Compound & Symmetry & Method & Result \\
\hline
Rb3CsAs4O8 & Pm & PBE+D3(BJ) & unit cell volume (16 atoms) 323.8 Å³ \\
Fr6I2Br3 & C2/m & r2SCAN+rVV10 & unit cell volume (22 atoms) 1296 Å³ \\